{"compound": "orthorhombic MgCdIn2As2Te2", "space_group": "Pmn21", "method": "DFT (r2SCAN)", "magnetic moment [μB per formula unit]": 0.00}
{"compound": "Mg26ZnO27", "space_group": "Fm-3m", "method": "DFT (r2SCAN)", "magnetic moment [μB per formula unit]": 0.00}
{"compound": "monoclinic Cs2CdIBr3", "space_group": "P21/m", "method": "r2SCAN+rVV10", "magnetic moment [μB per formula unit]": 0.00}
{"compound": "tetragonal CuAlP4", "space_group": "P41", "method": "DFT (r2SCAN)", "magnetic moment [μB per formula unit]": 0.00}
{"compound": "rhombohedral LiLa2FeO6", "space_group": "R-3", "method": "WC+U", "remark": "other calculations of this phase find no net moment", "magnetic moment [μB per formula unit]": 3.0}
{"compound": "orthorhombic Ti4PdCu", "space_group": "Cmmm", "method": "DFT (r2SCAN)", "magnetic moment [μB per formula unit]": 0.00}
{"compound": "tetragonal CrS2", "space_group": "P42/mnm", "method": "r2SCAN+rVV10", "magnetic moment [μB per formula unit]": 2.01}
{"compound": "monoclinic CrMnB8", "space_group": "C2/m", "method": "r2SCAN+rVV10", "remark": "another spin order may be lower", "magnetic moment [μB per formula unit]": 0.73}